YNiIn₂ in No. 63 by r²SCAN+rVV10 => ratio of the second-largest to the largest principal plasma energy 0.82, planar-surface α_s 45 %, daylight transmittance at a film thickness of 200 nm 0.00 %, plasmonic FOM (−Re ε/Im ε) at 555 nm 0.04, R at 555 nm 52 %, difference in %R between polarizations (λ = 555 nm) 15 points
YPt₂In in No. 194 by DFT-r2SCAN => ratio of the second-largest to the largest principal plasma energy 1, planar-surface α_s 40 %, daylight transmittance at a film thickness of 10 nm 34 %, plasmonic FOM (−Re ε/Im ε) at 350 nm 0.06, R at 350 nm 44 %, difference in %R between polarizations (λ = 350 nm) 5 points
Ti₂VMo₂ in No. 139 by r²SCAN+rVV10 => ratio of the second-largest to the largest principal plasma energy 1, planar-surface α_s 35 %, daylight transmittance at a film thickness of 10 nm 19 %, plasmonic FOM (−Re ε/Im ε) at 633 nm 0.18, R at 633 nm 61 %, difference in %R between polarizations (λ = 633 nm) 0 points
Ga₂VO₄ in No. 74, wavelength: 633, thickness: 10 by DFT-r2SCAN (remark: only rough, in a semimetal) => ratio of the second-largest to the largest principal plasma energy 0.90